Calculated properties

BiTi7Si8O28 [C2]; HSE06 (remark: the magnetic order is undecided); net magnetic moment: 1.00 μB/formula unit
YMn2Sn2 [Fmmm]; PBEsol (remark: another spin order may be lower); net magnetic moment: 4.57 μB/formula unit
ReNbS3Se [P3m1, trigonal]; r2SCAN+rVV10+SOC (remark: another spin order may be lower); net magnetic moment: 0.98 μB/formula unit
Bi2Ir3Fe4Ti9 [Imm2, orthorhombic]; r2SCAN; net magnetic moment: 0.00 μB/formula unit
lithium disilicate [Pbcn, orthorhombic]; HSE06; net magnetic moment: 0.00 μB/formula unit
Li6MgBr6Cl2 [Fm-3m]; r2SCAN; net magnetic moment: 0.00 μB/formula unit
RhFeSr2O6 [C2/m, monoclinic]; r2SCAN+U; net magnetic moment: 7.0 μB/formula unit
wurtzite-derived zinc antimony nitride; r2SCAN; net magnetic moment: 0.00 μB/formula unit
GaScB2O6 [C2/c, monoclinic]; r2SCAN; net magnetic moment: 0.00 μB/formula unit
inverse Heusler GaCoMn2; N12 (remark: doubtful); net magnetic moment: 2.04 μB/formula unit
Ag3BiS3 [R-3]; r2SCAN+D4; net magnetic moment: 0.00 μB/formula unit
Mg2YSi2 [P4_2/mnm, tetragonal]; r2SCAN; net magnetic moment: 0.00 μB/formula unit
SrAsFeMnO6 [R3, rhombohedral]; PBE+U (remark: another spin order may be lower); net magnetic moment: 2.0 μB/formula unit
NiCu2Te2 [P2_1/m, monoclinic]; r2SCAN; net magnetic moment: 0.00 μB/formula unit
LaC6 [P6/mmm, hexagonal]; PBEsol; net magnetic moment: 0.00 μB/formula unit
MoZrGe [P-62m, hexagonal]; r2SCAN; net magnetic moment: 0.8 μB/formula unit
LaAsBr6 [P3]; r2SCAN; net magnetic moment: 0.00 μB/formula unit
Ni2FeC6N6 [P-31m, trigonal]; r2SCAN+rVV10; net magnetic moment: 4.00 μB/formula unit
VTi2SSe5 [P3m1, trigonal]; LDA (remark: another spin order may be lower); net magnetic moment: 1.01 μB/formula unit
TlPaF6 [R-3]; r2SCAN; net magnetic moment: 0.00 μB/formula unit
rhombohedral gadolinium oxyfluoride; r2SCAN0 (remark: other calculations of this phase find no net moment); net magnetic moment: 7.00 μB/formula unit
IrCsGe [P6_3/mmc, hexagonal]; r2SCAN; net magnetic moment: 0.00 μB/formula unit
YbAlB4 [Pbam]; PBEsol; net magnetic moment: 0.00 μB/formula unit
Ac3SbTe3 [R3c]; r2SCAN+rVV10; net magnetic moment: 0.00 μB/formula unit
Sn2FeRb3O7 [C2/c, monoclinic]; PBE+U (remark: another spin order may be lower); net magnetic moment: 5.00 μB/formula unit
NiAs-type PtSb; r2SCAN; net magnetic moment: 0.00 μB/formula unit
Zr3YN5 [Cm, monoclinic]; r2SCAN; net magnetic moment: 0.00 μB/formula unit
Ge4Si4B9As8N9 [P3m1, trigonal]; r2SCAN; net magnetic moment: 0.00 μB/formula unit
Co7Ir5 [P3m1, trigonal]; mBEEF (remark: not the ground state); net magnetic moment: 14.58 μB/formula unit
Ti3AlTbCa3O12 [Pc, monoclinic]; HSE06 (remark: 4f moments left out); net magnetic moment: 0.00 μB/formula unit
YAgCs2Br6 [I4/m, tetragonal]; r2SCAN+rVV10; net magnetic moment: 0.00 μB/formula unit
Cr2Si2O7 [C2/m, monoclinic]; r2SCAN; net magnetic moment: 0.00 μB/formula unit